| Crystal | Space group | Functional | Result |
|---|---|---|---|
| RbScO2 | P63/mmc | r2SCAN | hole polaron level above the VBM 1.50 eV; energy gain upon hole self-trapping 0.49 eV |
| orthorhombic barium metasilicate | - | r2SCAN | hole polaron level above the VBM 2.52 eV; energy gain upon hole self-trapping 0.99 eV; depth of the small hole polaron state localised on oxygen 2.52 eV |